formula; symmetry; method; result
SnGeSeTe; R3m; MACE-MPA-0 (machine-learned potential); "conventional cell volume (hexagonal axes) 343.5 Å³; number of formula units Z 3"
K2GeH2; P-1; r2SCAN meta-GGA; "conventional cell volume 316.6 Å³; number of formula units Z 2; volume per atom 31.66 Å³"
Au3Ca2Sb3O8; R32; SevenNet-l3i5 (machine-learned potential); "conventional cell volume (hexagonal axes) 728.1 Å³; number of formula units Z 3"
zirconium molybdate (ZrMo2O8); P-3m1; optB86b-vdW; conventional cell volume (11 atoms) 176.8 Å³
AgScMg2; I4/mmm; GGA-PBEsol; "conventional cell volume (Z = 4) 323.7 Å³; volume per atom 20.23 Å³"
CaKAs; P4/nmm; GGA-PBEsol; "conventional cell volume 195.0 Å³; number of atoms in the cell 6"
IrBa2O4; P2/m; r2SCAN meta-GGA; "conventional cell volume 135.0 Å³; number of formula units Z 1"
HgTa2Hf2Si; F222; r2SCAN meta-GGA; "conventional cell volume 447.8 Å³; number of atoms in the cell 24"
Ir2CaSr7O12; R32; r2SCAN meta-GGA; conventional cell volume (hexagonal axes, 66 atoms) 960.3 Å³
BaZn2S3; Cmc21; r2SCAN meta-GGA; "conventional cell volume 590.6 Å³; number of formula units Z 4"
Ba6Sb3O; Cmc21; r2SCAN+rVV10; "conventional cell volume (Z = 4) 1749 Å³; volume per atom 43.73 Å³"
BiSc4Se3; I4/mmm; r2SCAN+D3(BJ)+SOC; "conventional cell volume 347.4 Å³; number of formula units Z 2; volume per atom 21.71 Å³"